Calculated properties

Calculations on Np3S5 (Pnma) with r2SCAN meta-GGA yield a magnetic moment per atom of 1.38 Bohr magnetons per atom.

With r2SCAN+U, we obtain for PuY3Rb3O8 (R-3m) an electric field gradient (EFG) V_zz at rubidium nuclei of -10.4 ×10²¹ V/m², a rubidium electric field gradient (EFG) asymmetry parameter of 0.43, a magnitude of the Rb quadrupole coupling constant of 33.6 MHz, a Rb NQR frequency ν_NQR (highest line) of 17.3 MHz, an electric field gradient (EFG) V_zz at yttrium nuclei of 10.3 ×10²¹ V/m² and an yttrium electric field gradient (EFG) asymmetry parameter of 0.04.